Computed values

According to r²SCAN-L, VIrAl2 (Fm-3m) has a magnetic moment of 2.73 μB per formula unit.
At the r²SCANh level, CaGaGeH (P3m1) shows a magnetic moment of 0.00 μB per formula unit.
At the DFT-r2SCAN level, Sm2AlS (Cmcm) (remark: 4f moments left out) shows a magnetic moment of 0.00 μB per formula unit.
According to DFT-r2SCAN, KBa2NbO5 (C2) has a magnetic moment of 0.00 μB per formula unit.
At the DFT-PBEsol level, L21 Ni2FeAl shows a magnetic moment of 3.29 μB per formula unit.
At the DFT-r2SCAN level, Ti9In2Ga (P4/mmm) shows a magnetic moment of 13.42 μB per formula unit.
According to r²SCAN+rVV10, Zn3O2S (P61) has a magnetic moment of 0.00 μB per formula unit.
According to r²SCAN+rVV10, TiCuSn (P63mc) (remark: the magnetic order is undecided) has a magnetic moment of 0.00 μB per formula unit.
According to DFT (LDA), Pu2Pd2In (P4/mbm) (remark: not the ground state) has a magnetic moment of 10.59 μB per formula unit.
According to HSE12s, Mn2Sn3O8 (C2/m) (remark: other calculations of this phase find no net moment) has a magnetic moment of 10.00 μB per formula unit.
According to r²SCAN+U, Ba2MnNbO6 (C2/c) has a magnetic moment of 0.00 μB per formula unit.
According to vdW-DF-cx, CoNiInSb (Pmma) (remark: another spin order may be lower) has a magnetic moment of 0.67 μB per formula unit.
At the revPBE level, isoferroplatinum (Pt3Fe) (remark: other calculations of this phase find no net moment) shows a magnetic moment of 4.38 μB per formula unit.
At the DFT-r2SCAN level, Y2CuO4 (I4/mmm) shows a magnetic moment of 0.00 μB per formula unit.
At the DFT-r2SCAN level, CoNiAl2 (P4/mmm) shows a magnetic moment of 0.75 μB per formula unit.
At the DFT-r2SCAN level, NaPt3Ga2 (P6/mmm) shows a magnetic moment of 0.00 μB per formula unit.
At the DFT-HSE06 level, La16Mo7O44(SO4) (Cm) shows a magnetic moment of 0.00 μB per formula unit.
At the DFT-r2SCAN level, Cu3Ga (P63/mmc) shows a magnetic moment of 0.00 μB per formula unit.
According to r²SCAN+U, Fe5Ga3O12 (Cm) (remark: the magnetic order is undecided) has a magnetic moment of 0.00 μB per formula unit.
According to DFT-r2SCAN, TiCu2Zn (Fm-3m) has a magnetic moment of 0.00 μB per formula unit.
At the DFT-r2SCAN level, beta-platinum(IV) oxide (Pnnm) shows a magnetic moment of 0.00 μB per formula unit.
At the r²SCAN+U level, Na2Tl3PuO6 (C2/m) shows a magnetic moment of 0.00 μB per formula unit.
At the r²SCAN+rVV10 level, Cs2CaSnI6 (P21/c) shows a magnetic moment of 0.00 μB per formula unit.
At the HSEsol level, B2 TiNi (Pm-3m) shows a magnetic moment of 2.01 μB per formula unit.